compound & symmetry & system & theory & third-order anharmonic force in classically sampled thermal configurations as a percent of the harmonic force & percentage contribution of four-phonon processes to the scattering of heat-carrying phonons & percentage of κ_lat carried by phonon coherences \\
\hline
BiScO4 & P2/c & at 300 K & r2SCAN & 15 & 3 & 3 \\
Mg₃B₇O₁₃F & R3c, No. 161 & at 600 K & r2SCAN & 15 & 6 & 17 \\